{"compound": "Ag2BeGeSe4", "space_group": "I-4", "method": "an optimally tuned hybrid (PBE-based, with a spin-orbit correction)", "calculated direct–fundamental bandgap difference (optimally tuned hybrid functional) [eV]": 0.01}
{"compound": "AcPtI", "space_group": "P-3m1", "method": "r2SCAN+rVV10", "Pt–Pt nearest-neighbor distance [Å]": 2.71, "minimum Pt–Ac interatomic distance [Å]": 3.08, "minimum Ac–I interatomic distance [Å]": 3.43}
{"compound": "PbNi2Cl6", "space_group": "P-31m", "method": "PBEsol+DMFT", "largest screened d-shell local moment in the paramagnetic phase [μ_B]": 1.875, "maximum instantaneous local moment of a d shell [μ_B]": 1.909}
{"compound": "CaW2O6", "space_group": "C2/m", "method": "r2SCAN+U", "dE_g/dP [meV/GPa]": -15.1, "calculated band gap volume deformation potential [eV]": 1.41, "calculated change in the smallest direct energy gap per unit volumetric strain [eV]": 1.39, "logarithmic derivative of the magnetic moment with respect to volume": 0.11, "inverse volume compressibility [GPa]": 93.6}
{"compound": "Ni3Te4", "space_group": "Fd-3m", "method": "r2SCAN meta-GGA", "Vzz(Te) [×10²¹ V/m²]": -2.51, "EFG asymmetry (Te)": 0.00}
{"compound": "Sc2RuZn2", "space_group": "I4/mmm", "method": "r2SCAN meta-GGA", "average Bader charge of Sc [e]": 1.48, "average Bader charge of Ru [e]": -1.89, "average Bader charge of Zn [e]": -0.54}
{"compound": "Tl2AsBi", "space_group": "I-42d", "method": "DFT (PBEsol)", "remark": "doubtful: two programs disagree under PBEsol; metallic, and in good metals electrons carry most of the heat; the lattice part leaves out scattering by electrons, so may be too high", "κL along the c axis at room temperature [W/mK]": 0.429}
{"compound": "CaB2O4", "space_group": "Cccm", "method": "HSE06+BSE", "binding energy Eb of the lowest-energy direct exciton [eV]": 0.912, "E_opt (first bright exciton) [eV]": 6.551, "strong optical absorption onset E_onset at 10 μm⁻¹ [eV]": 6.472, "reflectance at 589 nm [%]": 7.329, "n at 589 nm": 1.742}
{"compound": "Ba2HfSe2S2", "space_group": "I4/mmm", "method": "r2SCAN+SOC", "remark": "The undoped crystal's own electrons and holes change the coefficient by 10 μV/K or more up to 10¹⁹ per cm³ at 900 K, and the second set's often at heavier doping and lower temperature too. Those values hang on the gap, and on giving electrons and holes the same relaxation time. r2SCAN usually makes a gap too narrow. HSE06 gives these bands a gap of 1.27 eV", "Seebeck coefficient along a at zero doping and T = 600 K [μV K⁻¹]": -655, "Seebeck coefficient along a at zero doping and T = 900 K [μV K⁻¹]": -460, "Seebeck coefficient along c at zero doping and T = 600 K [μV K⁻¹]": 991, "Seebeck coefficient along c at zero doping and T = 900 K [μV K⁻¹]": 759}
{"compound": "Ti4Ru3Pd", "space_group": "Pmmm", "method": "r2SCAN meta-GGA", "average Bader charge of Ti [e]": 1.43, "average Bader charge of Ru [e]": -1.46, "average Bader charge of Pd [e]": -1.34}
{"compound": "MnIr2O5", "space_group": "C2/m", "method": "r2SCAN+U", "atomic volume [Å3/atom]": 10.9}
{"compound": "Ni3Sn-type LaAl3", "method": "r2SCAN meta-GGA", "lattice constant a [Å]": 6.732, "length of lattice vector c [Å]": 4.570, "experimental value": "a = 6.667, c = 4.616 Å (hexagonal, precipitate in Ti alloy)"}
{"compound": "SrAs2O6", "space_group": "P-31m", "method": "HSE06 hybrid DFT", "calculated min. direct gap [eV]": 5.87}
{"compound": "Sc2PdPt9", "space_group": "P4/mmm", "method": "r2SCAN meta-GGA", "lightness in the CIE L*a*b* color space": 82, "redness (a*)": -4, "b*": 1, "chroma in the CIE L*a*b* colour space": 5}
{"compound": "BaCa2WN4", "space_group": "Pbca", "method": "HSE06 hybrid DFT", "calculated min. direct gap [eV]": 3.66, "calculated fundamental gap including spin–orbit effects [eV]": 3.64, "calculated smallest direct gap including spin–orbit coupling (SOC) [eV]": 3.65}
{"compound": "Pt/BP (001) metal-semiconductor junction", "method": "r2SCAN meta-GGA", "interfacial energy [J m-2]": -0.637}
{"compound": "BaLa2MgS5", "space_group": "I4/mcm", "system": "-2% uniaxial strain along [110]", "method": "r2SCAN meta-GGA", "directionally averaged hole effective mass (harmonic mean) [m₀]": 0.759, "ΔE vs. the undeformed cell [meV atom⁻¹]": 2.931, "uniaxial stress σ (positive in tension) [GPa]": -1.850}
{"compound": "Mn3Co4Pd", "space_group": "P-4m2", "method": "rev-vdW-DF2", "total magnetic moment per atom [μB/atom]": 0.31}
{"compound": "MgNiPd2", "space_group": "P4/mmm", "method": "r2SCAN meta-GGA", "imaginary part of the interband dielectric function at 3 eV": 11, "imaginary part of the interband dielectric function at 5 eV": 5.1}
{"compound": "Tb7RuI12", "space_group": "R-3", "method": "r2SCAN+rVV10", "atomic volume [Å3/atom]": 37.0}
{"compound": "ScPSe2S2", "space_group": "P-1", "system": "conduction-band electrons", "method": "r2SCAN+SOC", "maximum power factor divided by relaxation time at room temperature [×10¹⁰ W/(m K² s)]": 7.0, "maximum power factor divided by relaxation time at 600 K [×10¹⁰ W/(m K² s)]": 14, "maximum power factor divided by relaxation time at 900 K [×10¹⁰ W/(m K² s)]": 19}
{"compound": "IrH2Cl6", "space_group": "C2/c", "method": "r2SCAN+rVV10", "CBM effective mass [m₀]": 17.00}
{"compound": "CuH2C10O4F12", "space_group": "P-1", "method": "HSE06 hybrid DFT", "max. abs. magnetic moment per Cu atom (within atomic spheres) [μ_B]": 0.74}
{"compound": "Hg3GeSe2F6", "space_group": "P-3m1", "method": "r2SCAN+rVV10", "CBM effective mass [m₀]": 0.65}